First-principles data

Crystal & Space group & Theory & Result \\
\hline
full-Heusler TiNi2Sn & - & DFT (r2SCAN) & cell volume (16 atoms) 223.3 Å³; volume per atom 13.95 Å³ \\
SrNb2Si2C & P4/mmm & MACE-MPA-0 (machine-learned potential) & cell volume 106.9 Å³; number of atoms in the cell 6; volume per atom 17.81 Å³ \\
Rh3InBi2 & P63/mcm & rev-vdW-DF2 & cell volume 253.3 Å³; number of formula units Z 2 \\
EuB2O3F2 & P31m & r2SCAN+rVV10 & cell volume (8 atoms) 77.44 Å³ \\
Pt2CdZn & Pmmm & HSEsol+SOC & cell volume 60.93 Å³; number of formula units Z 1; volume per atom 15.23 Å³ \\
TiMn5Cu3Sn & Cm & r2SCAN+rVV10 & cell volume 288.4 Å³; number of atoms in the cell 20; volume per atom 14.42 Å³ \\
Ga3AlPBi3 & Amm2 & HISS & cell volume (16 atoms) 452.1 Å³ \\
Co20Zn3B6 & Fm-3m & DFT (r2SCAN) & cell volume (116 atoms) 1136 Å³ \\
PtSSe & P-3m1 & rev-vdW-DF2 & cell volume 240.2 Å³; number of formula units Z 4 \\
CaP4 & P21/c & DFT (r2SCAN) & cell volume (Z = 2) 231.8 Å³; volume per atom 23.18 Å³ \\
Ba2La4As3N2 & I4/mmm & PET-MAD-S 1.6 (machine-learned potential) & cell volume (Z = 2) 620.3 Å³ \\
WPtS3Se & P3m1 & rVV10 & cell volume 119.8 Å³; number of formula units Z 1 \\